Computed values

HgK2SiSe4 [No. 121] by r2SCAN+SOC => cell volume (16 atoms) 441.1 Å³, volume per atom 27.57 Å³
GaZn2Ca4 [No. 166] by DFT (r2SCAN) => cell volume (hexagonal axes) 582.8 Å³, number of atoms in the cell 21, volume per atom 27.75 Å³
ScY2Te4 [No. 12] by DFT (r2SCAN) => cell volume (Z = 2) 452.1 Å³
Sr4SbAs [No. 63] by PET-OMAD-S (machine-learned potential) => cell volume 815.3 Å³, number of formula units Z 4, volume per atom 33.97 Å³
MoZnO4 [No. 12] by DFT (r2SCAN) => cell volume 605.8 Å³, number of formula units Z 8, volume per atom 12.62 Å³
HgO [No. 186] by DFT (r2SCAN) (remark: doubtful: two programs disagree under PBEsol) => cell volume 140.9 Å³, number of formula units Z 4
GeSi5P4 [Imm2] by DFT (r2SCAN) => cell volume 458.4 Å³, number of formula units Z 2
ZnMgTe2 [No. 156] by PBE+D3(BJ) => cell volume 121.7 Å³, number of formula units Z 1
Ga4Au2Sc [No. 166] by hybrid DFT (HSE06) => cell volume (hexagonal axes) 379.7 Å³, number of formula units Z 3
LuOCl [P4/nmm] by DFT (r2SCAN) (remark: doubtful: it relaxed to a cell whose proportions differ from the given one's by over 8%) => cell volume (Z = 2) 104.0 Å³
HgZn2Se2Te [P3m1] by PET-OMAD-S (machine-learned potential) => cell volume (Z = 1) 157.6 Å³
In3Mg [No. 139] by hybrid DFT (HSE06) => cell volume (Z = 2) 197.8 Å³
Cu6YO8Cl [No. 225] by DFT (r2SCAN) => cell volume 773.1 Å³, number of atoms in the cell 64, volume per atom 12.08 Å³
ZnY2SrO5 [No. 130] by r2SCAN+rVV10 => cell volume 465.1 Å³, number of atoms in the cell 36
SnCu2Br2Cl4 [No. 1] by hybrid DFT (HSE06) => cell volume (Z = 1) 259.7 Å³, volume per atom 28.85 Å³
Tl3TeBr [No. 12] by DFT (r2SCAN) => cell volume 740.7 Å³, number of formula units Z 4